r2SCAN run on hexagonal Y3RhIr2Zn3 (space group #189) finished: 3d-projected electron count per Zn site in the occupied bands = 10, band center ε_3d − E_F of occupied Zn states = -7.26 eV
r2SCAN+rVV10 run on monoclinic RbNa2In3I6 (space group #12) finished: 4p-projected electron count per Rb site in the occupied bands = 6.0, occupied Rb 4p band center relative to the valence band maximum = -10.76 eV, 5s-projected electron count per In site in the occupied bands = 2.0, occupied In 5s band center relative to the valence band maximum = -2.90 eV, 5p-projected electron count per In site in the occupied bands = 1.0, 5p-projected electron count per I site in the occupied bands = 5.5
r2SCAN run on orthorhombic Sc2CuGa3 (space group #69) finished: 3d-projected electron count per Sc site in the occupied bands = 1.9, band center ε_3d − E_F of occupied Sc states = -1.92 eV, 3d-projected electron count per Cu site in the occupied bands = 9.7, band center ε_3d − E_F of occupied Cu states = -3.41 eV, 4s-projected electron count per Ga site in the occupied bands = 1.1, band center ε_4s − E_F of occupied Ga states = -7.04 eV
r2SCAN+rVV10 run on NbBi2 (space group I4/mcm) finished: 4d-projected electron count per Nb site in the occupied bands = 4.4, band center ε_4d − E_F of occupied Nb states = -2.32 eV, 6s-projected electron count per Bi site in the occupied bands = 1.7, band center ε_6s − E_F of occupied Bi states = -11.38 eV, 6p-projected electron count per Bi site in the occupied bands = 3.2, band center ε_6p − E_F of occupied Bi states = -3.37 eV
r2SCAN run on monoclinic Y4Ni4In (space group #12) finished: 5p-projected electron count per In site in the occupied bands = 2.5, band center ε_5p − E_F of occupied In states = -2.44 eV
r2SCAN run on orthorhombic Sc2Cr4Si5 (space group #72) finished: 3d-projected electron count per Sc site in the occupied bands = 2.1, band center ε_3d − E_F of occupied Sc states = -2.60 eV, 3d-projected electron count per Cr site in the occupied bands = 5.3, band center ε_3d − E_F of occupied Cr states = -2.31 eV, 3p-projected electron count per Si site in the occupied bands = 2.9, band center ε_3p − E_F of occupied Si states = -3.97 eV
r2SCAN run on EuIrP (space group P213) finished: 5d-projected electron count per Eu site in the occupied bands = 1.7, 4f-projected electron count per Eu site in the occupied bands = 6.8, band center ε_4f − E_F of occupied Eu states = -0.27 eV, 5d-projected electron count per Ir site in the occupied bands = 8.1, band center ε_5d − E_F of occupied Ir states = -3.01 eV, 3p-projected electron count per P site in the occupied bands = 3.5
r2SCAN run on Ti11PdP8 (space group Pbam) finished: 3d-projected electron count per Ti site in the occupied bands = 3.0, band center ε_3d − E_F of occupied Ti states = -2.21 eV, 4d-projected electron count per Pd site in the occupied bands = 9.2, band center ε_4d − E_F of occupied Pd states = -4.01 eV, 3p-projected electron count per P site in the occupied bands = 3.9, band center ε_3p − E_F of occupied P states = -4.12 eV
r2SCAN run on monoclinic Sr2Cu (space group #12) finished: 3d-projected electron count per Cu site in the occupied bands = 9.9, band center ε_3d − E_F of occupied Cu states = -2.91 eV
r2SCAN+rVV10 run on Y4PTe3 (space group I4/mmm) finished: 4d-projected electron count per Y site in the occupied bands = 2.2, 3p-projected electron count per P site in the occupied bands = 4.0, band center ε_3p − E_F of occupied P states = -3.33 eV, 5s-projected electron count per Te site in the occupied bands = 1.6, band center ε_5s − E_F of occupied Te states = -12.93 eV, 5p-projected electron count per Te site in the occupied bands = 4.5
r2SCAN run on tetragonal LiYbF4 (space group #88) finished: 5d-projected electron count per Yb site in the occupied bands = 0.9, occupied Yb 5d band center relative to the valence band maximum = -3.88 eV, 4f-projected electron count per Yb site in the occupied bands = 13, occupied Yb 4f band center relative to the valence band maximum = -1.05 eV, 2p-projected electron count per F site in the occupied bands = 5.6, occupied F 2p band center relative to the valence band maximum = -2.98 eV
r2SCAN run on monoclinic MgNb5Rh6 (space group #10) finished: 4d-projected electron count per Nb site in the occupied bands = 4.1, band center ε_4d − E_F of occupied Nb states = -2.64 eV, 4d-projected electron count per Rh site in the occupied bands = 8.3, band center ε_4d − E_F of occupied Rh states = -3.04 eV
r2SCAN run on orthorhombic La2Cu5Al5 (space group #47) finished: 3p-projected electron count per Al site in the occupied bands = 2.5, band center ε_3p − E_F of occupied Al states = -3.18 eV
r2SCAN run on orthorhombic Y3GeSe2 (space group #71) finished: 4d-projected electron count per Y site in the occupied bands = 2.0, 4s-projected electron count per Ge site in the occupied bands = 1.3, band center ε_4s − E_F of occupied Ge states = -8.59 eV, 4p-projected electron count per Ge site in the occupied bands = 3.3, band center ε_4p − E_F of occupied Ge states = -2.09 eV, 4p-projected electron count per Se site in the occupied bands = 4.7
r2SCAN run on trigonal ordered Zr0.5Ti1.5InN (space group #156) finished: 5p-projected electron count per In site in the occupied bands = 2.3, band center ε_5p − E_F of occupied In states = -3.14 eV, 2p-projected electron count per N site in the occupied bands = 4.1, band center ε_2p − E_F of occupied N states = -5.57 eV
r2SCAN+rVV10 run on orthorhombic Cs2HgCl (space group #63) finished: 5p-projected electron count per Cs site in the occupied bands = 6.0, band center ε_5p − E_F of occupied Cs states = -10.75 eV, 5d-projected electron count per Hg site in the occupied bands = 10, band center ε_5d − E_F of occupied Hg states = -7.78 eV, 3p-projected electron count per Cl site in the occupied bands = 5.8, band center ε_3p − E_F of occupied Cl states = -5.15 eV